Computed values

| Compound | Space group | Theory | Remark | Result |
|---|---|---|---|---|
| PdTiO2 | No. 63 | r2SCAN+U | - | cell volume V 812.2 Å³; number of formula units Z 16 |
| Pb3ZnSTe3 | No. 38 | LDA | - | conventional cell volume 485.8 Å³; number of atoms in the cell 16 |
| PbSnMgSe3 | I4mm | r²SCAN | - | unit cell volume 317.8 Å³; number of formula units Z 2 |
| Cr2MoTe6 | No. 12 | r2SCAN+rVV10 | doubtful | cell volume (Z = 2) 473.6 Å³ |
| HgZn3Se4 | No. 160 | PBEsol | - | unit cell volume (hexagonal axes) 572.8 Å³; number of formula units Z 3 |
| YGa5 | No. 191 | PBE | - | conventional cell volume 121.9 Å³; number of formula units Z 1 |
| Ba7Mg2Mn3V2O20 | No. 166 | r2SCAN+U | - | unit cell volume (hexagonal axes) 1435 Å³; number of atoms in the cell 102 |
| MgHg3O4 | No. 6 | SevenNet-l3i5 (machine-learned potential) | - | cell volume V 134.4 Å³; number of formula units Z 1 |
| CsAl3Ge3O11 | P21 | r²SCAN | - | conventional cell volume 563.0 Å³; number of atoms in the cell 36 |
| TiMo2 | No. 227 | PBEsol | - | unit-cell volume (24 atoms) 395.5 Å³; volume per atom 16.48 Å³ |
| Mg2BN2F | No. 187 | r2SCAN+rVV10 | - | unit-cell volume (Z = 1) 77.70 Å³ |
| La2Mg5Si3 | No. 99 | r²SCAN | - | volume of the conventional unit cell (Z = 1) 227.3 Å³ |
| YLuAu6 | No. 25 | r²SCAN | - | cell volume V 155.5 Å³; number of atoms in the cell 8; volume per atom 19.44 Å³ |
| Ni2Ge | No. 194 | PBEsol | - | unit cell volume (6 atoms) 68.59 Å³ |
| rock-salt KH | - | r2SCAN0 | - | unit-cell volume 180.2 Å³; number of atoms in the cell 8 |
| NbFe4Pd | No. 216 | r²SCAN | - | cell volume 317.2 Å³; number of formula units Z 4; volume per atom 13.22 Å³ |
| Ag3IrBr7 | No. 8 | r2SCAN+rVV10 | - | unit-cell volume (Z = 2) 615.8 Å³; volume per atom 27.99 Å³ |
| BaScZn2Ge2 | No. 164 | r²SCAN | - | volume of the conventional unit cell (6 atoms) 132.5 Å³; volume per atom 22.09 Å³ |
| GeSi5 | No. 44 | PET-MAD-S 1.6 (machine-learned potential) | - | conventional cell volume (12 atoms) 246.7 Å³; volume per atom 20.56 Å³ |
| Si3CGe2 | No. 156 | LDA | - | cell volume 100.6 Å³; number of formula units Z 1; volume per atom 16.77 Å³ |
| chalcopyrite CuInS2 | I-42d | PBE | - | unit-cell volume 349.6 Å³; number of atoms in the cell 16; volume per atom 21.85 Å³ |
| PdPt4Sb | No. 2 | r²SCAN | - | unit cell volume 194.6 Å³; number of atoms in the cell 12; volume per atom 16.22 Å³ |
| Ni9Cu2Ag | No. 12 | PBEsol | doubtful: it relaxed to a cell whose proportions differ from the given one's by over 8% | unit cell volume (Z = 2) 265.3 Å³ |
| LiCl3 | C2/m | r2SCAN+rVV10 | - | unit cell volume (8 atoms) 171.7 Å³ |